Computed values

DFT-r2SCAN run on Y3Ir2 in P-3m1 finished: resistivity times mean free path along worst axis = 20.6 ×10⁻¹⁶ Ω m²
r2SCAN shifted to the HSE06 gap run on MoCa2SrO6 in P21/c finished: onset of direct absorption at 1 per μm = 4.01 eV, computed onset above band gap = 0.33 eV, onset of direct absorption at 10 per μm = 4.26 eV, direct absorption at 589 nm = 0.00 per μm, efficiency of an ideal solar cell 0.5 μm thick by direct absorption = 0.0 %